| compound | space group | functional | remark | result |
|---|---|---|---|---|
| AgNO<sub>3</sub> (lunar caustic) | R-3c, #167 | PBE | - | unit cell volume (hexagonal axes) 416.8 Å³; number of formula units Z 6; volume per atom 13.89 Å³ |
| Pt2 Se2 Te1 | R-3m, #166 | vdW-DF3-opt2 | - | unit cell volume (hexagonal axes, Z = 6) 644.7 Å³; volume per atom 21.49 Å³ |
| Al1 Ga1 N4 Sc2 | Cm, #8 | WC | - | unit cell volume 163.5 Å³; number of atoms in the cell 16; volume per atom 10.22 Å³ |
| NbW2Mo | Cmm2 | PET-MAD-S 1.6 (machine-learned potential) | - | unit cell volume (Z = 2) 131.1 Å³ |
| Ag1 Ni1 O4 Si1 | P2<sub>1</sub>2<sub>1</sub>2<sub>1</sub>, #19 | PBE+U | - | unit cell volume (Z = 4) 398.4 Å³ |
| V<sub>2</sub>O<sub>5</sub> (divanadium pentoxide) | Pmma, #51 | PBEsol | - | unit cell volume 158.7 Å³; number of formula units Z 2; volume per atom 11.33 Å³ |
| ZrTiSi2 | Pmm2 | PET-OMAD-S (machine-learned potential) | doubtful | unit cell volume 63.14 Å³; number of atoms in the cell 4 |
| B3 Hg2 Rh4 | Amm2, #38 | r2SCAN+rVV10 | - | unit cell volume (Z = 2) 235.6 Å³; volume per atom 13.09 Å³ |
| Co2 Mn2 N1 | Cmmm, #65 | MACE-MPA-0 (machine-learned potential) | - | unit cell volume (Z = 2) 105.3 Å³ |
| Ti1 V1 W2 | Fm-3m, #225 | r2SCAN | - | unit cell volume (128 atoms) 1983 Å³; volume per atom 15.49 Å³ |
| Cd1 Li1 P1 Te4 | I-4, #82 | PET-OMat-S (machine-learned potential) | - | unit cell volume (14 atoms) 495.1 Å³ |
| Ag2 Mg1 Sr1 Zn2 | P-3m1, #164 | OFR2 | - | unit cell volume (Z = 1) 126.1 Å³ |
| Li<sub>2</sub>TiF<sub>6</sub> (lithium hexafluorotitanate) | Fm-3m, #225 | PET-MAD-S 1.6 (machine-learned potential) | - | unit cell volume (36 atoms) 437.3 Å³ |
| Bi1 In1 Te2 | R3m, #160 | r2SCAN | - | unit cell volume (hexagonal axes, 12 atoms) 426.6 Å³ |
| Mg3Zn2Al | Fd-3m | r2SCAN | - | unit cell volume 1746 Å³; number of atoms in the cell 96 |
| Mo2Co3Ni | P-6m2 | EAM (force field) | - | unit cell volume 78.39 Å³; number of formula units Z 1 |
| P2 Rb1 Tl1 Zn2 | P-3m1, #164 | PET-OMat-S (machine-learned potential) | - | unit cell volume 154.0 Å³; number of atoms in the cell 6 |
| Cd1 Ni3 Zn4 | I-42m, #121 | r2SCAN+rVV10 | - | unit cell volume 223.2 Å³; number of formula units Z 2; volume per atom 13.95 Å³ |
| RbB2PO6 | Pna21 | r2SCAN | - | unit cell volume 533.2 Å³; number of formula units Z 4; volume per atom 13.33 Å³ |
| coesite (silicon(IV) oxide) | C2/c, #15 | PBE | - | unit cell volume 562.3 Å³; number of atoms in the cell 48; volume per atom 11.71 Å³ |
| Na8 S1 Se3 | Pm-3m, #221 | TPSS | - | unit cell volume (12 atoms) 312.3 Å³ |
| ScZrRuGa | P4mm | r2SCAN | - | unit cell volume (4 atoms) 71.16 Å³ |
| Ag5 Hg4 | I4/mmm, #139 | MACE-MPA-0 (machine-learned potential) | - | unit cell volume (Z = 2) 361.7 Å³ |
| TaVSn | Imma | MACE-MPA-0 (machine-learned potential) | - | unit cell volume 212.9 Å³; number of atoms in the cell 12; volume per atom 17.74 Å³ |
| δ′-niobium(III) nitride | P6<sub>3</sub>/mmc, #194 | SCAN | - | unit cell volume 42.39 Å³; number of formula units Z 2 |
| Br1 C1 Na2 | Immm, #71 | r2SCAN | - | unit cell volume 367.2 Å³; number of formula units Z 4; volume per atom 22.95 Å³ |
| C2 Mg1 O6 Rb2 | R-3m, #166 | MACE-MPA-0 (machine-learned potential) | - | unit cell volume (hexagonal axes) 460.2 Å³; number of formula units Z 3 |
| Ag1 Cs1 F4 Rb2 | Imm2, #44 | PBEsol | - | unit cell volume (16 atoms) 344.4 Å³ |
| C4 Hf1 V3 | Pmm2, #25 | PET-OMat-S (machine-learned potential) | - | unit cell volume (8 atoms) 99.66 Å³ |
| Gd2RuO5 | P21/c | r2SCAN+rVV10 | - | unit cell volume (Z = 4) 380.8 Å³ |
| Hg1 Li8 | I4/mmm, #139 | AM05 | - | unit cell volume (Z = 2) 327.2 Å³ |
| Cu1 In1 Sb1 | F-43m, #216 | HSE06 | - | unit cell volume 269.2 Å³; number of formula units Z 4 |